Calculations on MnP-type iridium monosilicide in Pnma, orthorhombic with PET-OMat (a learned potential that was trained on PBE), at its own relaxed structure and not DFT's yield a unit cell volume (8 atoms) of 116.2 Å³.
Calculations on C5GeSi4 in I-4m2, tetragonal with DFT (PBEsol) yield a unit cell volume (20 atoms) of 212.7 Å³ and a volume per atom of 10.63 Å³.
With r2SCAN meta-GGA, we obtain for HfZrMoPd in F-43m a unit cell volume of 289.3 Å³, a number of formula units Z of 4 and a volume per atom of 18.08 Å³.
With r2SCAN meta-GGA, we obtain for FeGaIr2 in P4/mmm, tetragonal a unit cell volume (Z = 1) of 54.72 Å³ and a volume per atom of 13.68 Å³.